compound	symmetry	system	theory	spread in axial thermal expansivity (largest minus smallest) from 300 to 1200 K, by molecular dynamics with an interatomic potential corrected by density functional theory [10⁻⁶/K]	magnitude of the average coefficient of linear thermal expansion between 300 and 1200 K [10⁻⁶/K]
tetragonal samarium orthovanadate	No. 141	temperature: 1200	PET-OMat corrected by r²SCAN	7.2	6.0